First-principles data

compound	symmetry	method	V/N [Å³/atom]
HfCo$_{3}$ intermetallic	No. 63	r²SCAN	13.0